{"compound": "VN/CdSe (0001) interface", "method": "r²SCAN with HSE06 band edges", "remark": "this method failed a lab check: a barrier's change between two contacts on one III–V crystal; this method failed a lab check: a barrier's change between two nitrides or other such compounds on Si or Ge", "φBn [eV]": -0.224, "φBp [eV]": 1.64}
{"compound": "Rh2Al5", "space_group": "P63/mmc", "system": "dilute Si solute", "method": "r2SCAN", "remark": "it replaces Al", "solution energy at the solubility limit [eV]": 0.45, "solute misfit volume [Å³ per solute atom]": -1.3}
{"compound": "tetragonal Ti3Si2", "space_group": "P4/mbm", "method": "r2SCAN", "real part of the dielectric constant at a wavelength of 633 nm": 3.0, "imaginary part of the relative permittivity at 633 nm": 19}
{"compound": "C9H12ClN3O4", "space_group": "P-1", "method": "r²SCAN+SOC", "valence-band spin splitting [meV]": 0.00, "coefficient α of the SOC-induced valence-band spin splitting [eV Å]": 0.00, "spin splitting of the conduction band [meV]": 0.00, "conduction band spin splitting parameter αc [eV Å]": 0.00}
{"compound": "hexagonal Pt3CrO8", "space_group": "P63mc", "system": "evaluated at temperature T = 300 K", "method": "r2SCAN", "cubic-to-harmonic force ratio in percent at classical thermal displacements": 12, "4ph percentage of the scattering rate of heat-carrying modes": 2, "percentage of lattice thermal conductivity from wave-like tunnelling": 1}
{"compound": "Tl2Cu2PuS4", "space_group": "C2/m", "method": "r2SCAN", "ΔE to next VB (same spin) [eV]": 0.00}
{"compound": "triclinic Rb2SiTe3", "space_group": "P-1", "method": "r²SCAN+rVV10", "⟨V_Bader⟩(Rb) [Å3]": 30.8, "⟨V_Bader⟩(Si) [Å3]": 16.4, "⟨V_Bader⟩(Te) [Å3]": 53.9}
{"compound": "tetragonal K2PbP4O12", "space_group": "I-4", "system": "CB electrons", "method": "r²SCAN+SOC", "peak relaxation-time-normalized power factor at 300 K [×10¹⁰ W/(m K² s)]": 4.5, "peak relaxation-time-normalized power factor at 600 K [×10¹⁰ W/(m K² s)]": 7.1, "peak relaxation-time-normalized power factor at 900 K [×10¹⁰ W/(m K² s)]": 7.2}
{"compound": "SrSeO3", "space_group": "P21/c", "method": "r²SCAN+rVV10 shifted to the HSE06 gap", "photon energy hν at the 1 per micron onset of direct absorption [eV]": 5.90, "theoretical optical absorption onset relative to Eg [eV]": 0.01, "photon energy hν at the 10 per micron onset of direct absorption [eV]": 6.07, "direct absorption coefficient at 589 nm [per μm]": 0.00, "ideal solar cell efficiency for a 0.5 μm thick absorber with direct absorption only [%]": 0.0}
{"compound": "Sr2InRuO6", "space_group": "P21/c", "method": "r2SCAN", "cell volume per atom [Å3/atom]": 13.0}
{"compound": "triclinic MgAgZn2Se4", "space_group": "P1", "method": "optPBE-vdW", "DOS near EF (about ±0.4 eV) [states/eV per atom]": 0.430}
{"compound": "Ga7NAs6", "space_group": "R3m", "method": "PET-OMat-S (machine-learned potential)", "C44 [GPa]": 31.47, "ν_VRH": 0.299, "Vickers hardness HV from an empirical formula [GPa]": 4.378, "longitudinal sound velocity vl (polycrystalline) [km s⁻¹]": 4.447, "aggregate shear-wave velocity VS [km s⁻¹]": 2.381, "θD from the mean sound velocity [K]": 282.2}
{"compound": "Al3BP3Sb", "space_group": "Amm2", "method": "PET-OMat-S (machine-learned potential)", "min. optical phonon freq. at Γ (imag. as negative) [cm^-1]": 85.04}
{"compound": "RhO(OH)", "space_group": "Pmn21", "method": "r²SCAN shifted to the HSE06 gap", "refractive index along the a axis at 589 nm": 2.77, "refractive index along the b axis at 589 nm": 2.94, "real part of the refractive index for E ∥ c at 589 nm": 2.84}
{"compound": "tetragonal FeF3", "space_group": "I-4", "method": "r²SCANh", "theoretical smallest direct gap [eV]": 2.38, "mass density [g/cc]": 2.84, "energy above the convex hull of competing phases [meV atom⁻¹]": 278, "measured": "FeF3 (D0_12, R-3c): density = 3.52 g/cm³"}
{"compound": "tetragonal VNi6Al", "space_group": "P4/mmm", "method": "r2SCAN", "lightness in the CIE L*a*b* color space": 87, "color coordinate a*": -2, "yellowness (b*)": 3, "chroma in the CIE L*a*b* colour space": 3}
{"compound": "hexagonal La2O3", "space_group": "P-3m1", "system": "complex formed by a Sr-for-La substitution and an Y-for-La substitution", "method": "HSE06", "remark": "the host may rearrange around Sr_La–Y_La(+1)", "(0/1+) thermodynamic transition level above the valence band edge [eV]": 0.47, "(0/1+) thermodynamic transition level below the conduction band edge [eV]": 4.84}
{"compound": "orthorhombic Bi2CoRuO8", "space_group": "Cmmm", "method": "r²SCAN+U", "theoretical energy gap [eV]": 0.09}
{"compound": "monoclinic Ga4GeS7", "space_group": "Pc", "method": "r2SCAN", "ωLO,max [cm^-1]": 415}
{"compound": "monoclinic C14H10Li2O6", "space_group": "P21/c", "method": "r²SCAN+rVV10", "VB1–VB2 splitting [eV]": 0.00}
{"compound": "AgPdO2", "space_group": "Pmna", "method": "r2SCAN", "Vzz(Ag) [×10²¹ V/m²]": -5.68, "EFG asymmetry (Ag)": 0.90, "Vzz(O) [×10²¹ V/m²]": 3.11, "EFG asymmetry (O)": 0.37, "magnitude of the O quadrupole coupling constant [MHz]": 1.92, "highest O NQR frequency [MHz]": 0.562}
{"compound": "monoclinic MoOI3Cl", "space_group": "Cm", "method": "LDA", "remark": "doubtful: the cell and its end members may not have kept one structure", "E_mix (ref. MoOCl4 and MoOI4, both I4) [meV atom⁻¹]": 5.558}
{"compound": "orthorhombic Sr2MgN2", "space_group": "Ibam", "method": "r²SCAN shifted to the HSE06 gap", "zero-frequency electronic refractive index": 2.35, "high-frequency dielectric constant": 5.52, "589 nm refractive index": 2.56, "long-wavelength birefringence": 0.109, "birefringence Δn at 589 nm": 0.297, "photon energy hν at the 1 per micron onset of direct absorption [eV]": 2.13}
{"compound": "MgAgAs-type LuNiSb", "method": "r²SCAN+SOC", "remark": "The undoped crystal's own electrons and holes change the coefficient by 10 μV/K or more up to 10¹⁸ per cm³ at 300 K, up to 10¹⁹ at 600 K and up to 10²⁰ at 900 K, and the second set's often at heavier doping and lower temperature too. Those values hang on the gap, and on giving electrons and holes the same relaxation time. HSE06 gives these bands a gap of 0.31 eV", "intrinsic conductivity per unit relaxation time (σ/τ) at T = 300 K [×10¹⁸ per Ω m s]": 0.018, "intrinsic conductivity per unit relaxation time (σ/τ) at T = 600 K [×10¹⁸ per Ω m s]": 0.83, "intrinsic conductivity per unit relaxation time (σ/τ) at T = 900 K [×10¹⁸ per Ω m s]": 3.7}